- LiAlSi in F-43m: rSCAN ΔE_f -0.27 eV per atom